Simulation summary

crystal, space group, system, theory, remark, result, experiment
Cu7In3, P-1, -, r2SCAN, -, Cu–Cu nearest-neighbor distance 2.47 Å; shortest Cu–In bond length 2.58 Å, -
Ni7PtSi8, P-1, "(110) surface, no spin", r2SCAN, -, surface energy γ 1.86 J m-2, -
Ti2RuO6, #149, +1.5% biaxial strain in the (0001) plane, HSE03, -, largest on-site spin moment 1.457 Bohr magnetons, -
Na3MoN3, Cc, -, r2SCAN, -, valence-band separation Ev1 − Ev2 0.02 eV, -
VRh2Pd, P4/mmm, -, r2SCAN, -, modulus of rigidity (G) 128 GPa; elastic modulus (E) 325 GPa; Poisson's ratio 0.27; D_calc 11 g/cm^3; bulk modulus 238 GPa; universal anisotropic index 0.40, -
ordered W0.5Mo0.5Te0.5Se1.5, #156, -, r²SCAN+rVV10, -, modulus of rigidity (G) 35.3 GPa; elastic modulus (E) 85.2 GPa; Poisson's ratio 0.21; D_calc 8.18 g/cm^3; bulk modulus 37.9 GPa; universal anisotropic index 3.6, -
Ni50W33B17 metallic glass, -, -, r2SCAN, a learned potential made the glass, harmonic phonon specific heat at 500 K 0.258 kJ/(kg K); harmonic phonon specific heat at 600 K 0.262 kJ/(kg K), -
Y2GeNbN5, #36, -, HSE06 + SOC, -, "relaxation-time-normalized electrical conductivity of the undoped crystal parallel to the a axis at 600 K 0.00018 ×10¹⁸ per Ω m s; relaxation-time-normalized electrical conductivity of the undoped crystal parallel to the a axis at 900 K 0.012 ×10¹⁸ per Ω m s; conductivity-to-relaxation-time ratio (undoped, b direction, 600 K) 4.3e-05 ×10¹⁸ per Ω m s; conductivity-to-relaxation-time ratio (undoped, b direction, 900 K) 0.0028 ×10¹⁸ per Ω m s; undoped electrical conductivity over relaxation time along the c axis at 600 K 9.2e-05 ×10¹⁸ per Ω m s; undoped electrical conductivity over relaxation time along the c axis at 900 K 0.0057 ×10¹⁸ per Ω m s", -
Ga4CoMg, #51, -, r2SCAN, "metallic, and in good metals electrons carry most of the heat", Pugh's ductility index (B/G) 1.98; longitudinal acoustic velocity 4.92 km s⁻¹; transverse wave speed cT 2.70 km s⁻¹; mean acoustic wave velocity 3.01 km s⁻¹; Debye temperature 358 K; minimum lattice thermal conductivity 0.91 W/(m·K), -
HgCuF5, #12, "substitutional silver on the mercury site (AgHg), 1 in 4", HSE06, -, energy of substitution 1.07 eV, -
Sn3K6As5, #59, -, r²SCAN+rVV10, -, shortest Sn–As bond length 2.60 Å; shortest K–As bond length 3.27 Å, -
ZrAl2Er2Ba5O13(10-10) surface, #194, "Al2O (out of Ba3Er2Al2O3) termination above half a layer of O, Ba3Er2O2 (out of Ba3Er2Al2O3) and 4 O", r2SCAN, -, surface energy γ 1.20 J m-2, -
ordered SrZn2Sn0.25Ge0.25Si1.5, #121, -, MS-B86bl, -, D(E) averaged from about 0.4 eV below to about 0.4 eV above EF 0.180 states/eV per atom, -
YB, Cmcm, -, r²SCAN+rVV10, -, Y-4d N(EF) per eV per Y atom 0.88; B-2p N(EF) per eV per B atom 0.23, -
AlGaBeSe4, #82, -1.6% biaxial strain in the (001) plane, HSE06, -, perpendicular strain ε⊥ along the (001) normal 1.420 %, -
Zr4GeTe4, #12, -, r²SCAN+rVV10, -, incompressibility 57 GPa, -
BaCuIn, P-6m2, -, r²SCAN+rVV10, -, cell volume per atom 29.5 Å^3/atom, -
CuBa2Te4, #115, "wavelength: 633, thickness: 10", "r²SCAN, from the optical spectrum", -, "ωp,intra 4.30 eV", -
a-As39Sb7Se54, -, -, r²SCAN+D3, a learned potential made the glass, ΔEf -0.044 eV/atom, -
Ta3ScC4, #65, -, r2SCAN, -, scandium electric field gradient (Vzz) 0.27 ×10²¹ V/m²; η of the EFG at Sc 0.63; Sc quadrupolar coupling magnitude 1.41 MHz; highest-frequency Sc NQR line 0.290 MHz, -
AlYTeO6, #163, -, HSE06, -, electronic contribution to the dielectric constant 3.36; refractive index n 1.83; birefringence 0.055; sub-bandgap reflectance 0.087; electronic polarizability volume 11.2 Å³ per formula unit, -
PdRhLa3, #14, -, r2SCAN, -, incompressibility 49 GPa, -
Sc4PS4, #87, -, PBEsol, -, incompressibility 81 GPa, -
Ti2Pd4Au3, C2/m, -, r2SCAN, -, unscreened plasma frequency 3.14 eV; Fermi-surface rms average of vF 3.33 ×10⁵ m/s; bulk resistivity × electron mean free path 17.7 ×10⁻¹⁶ Ω m²; minimum plasma frequency 2.69 eV; plasma frequency along the direction where it is highest 3.33 eV; ρ × λ (best axis) 15.1 ×10⁻¹⁶ Ω m², -
ordered Ba2Si0.5Ge0.5S2Se2, #6, +1.5% uniaxial strain along [010], r2SCAN, -, lowest q = 0 optical phonon frequency ν_opt (minus sign if imaginary) 48.37 cm-1; average high-frequency dielectric constant 4.790; zero-frequency electronic refractive index (directional average) 2.188, -
ZrSr2Li2S5, #12, -, r2SCAN, -, electron effective mass 0.60 m₀, -
Pt4Nb, #87, -, r2SCAN, -, lowest q = 0 optical phonon frequency ν_opt (minus sign if imaginary) 97.28 cm-1, -
Na2S4O6·2H2O, #5, -, r2SCAN, -, electron effective mass 1.50 m₀, -
SnO2 (stannic oxide), #87, -, r2SCAN, -, incompressibility 110 GPa, "SnO2 (rutile, P42/mnm): bulk modulus 211.73 GPa (298 K, isothermal, Hill average from single-crystal constants, ultrasonic pulse)"
MnMgP4O12, #15, -, r²SCAN+U, without LO-TO splitting, highest Γ-point phonon frequency 1336 cm-1, -
Sn2WNb3, #38, -, r2SCAN, -, lowest q = 0 optical phonon frequency ν_opt (minus sign if imaginary) 100.2 cm-1, -
IrFeTi2(1 1 0) surface, #225, 4.3 Å film, r2SCAN, doubtful, net magnetic moment μ 0.12 Bohr magnetons per atom, -